Simulation summary

| Compound | Space group | experiment | Theory | Heat capacity Cv at 50 K [J/(mol K)] | Heat capacity Cv at 100 K [J/(mol K)] | Heat capacity Cv at 200 K [J/(mol K)] | Heat capacity Cv at 298 K [J/(mol K)] | Heat capacity Cv at 600 K [J/(mol K)] | Heat capacity Cv at 1000 K [J/(mol K)] |
|---|---|---|---|---|---|---|---|---|---|
| tricalcium disilicate (Ca3Si2O7) | Ima2, no. 46 | Ca3Si2O7 (rankinite, P21/c): heat capacity 51.066 cal/(mol K) (298 K) | r2SCAN | 25 | 83 | 164 | 210 | 268 | 287 |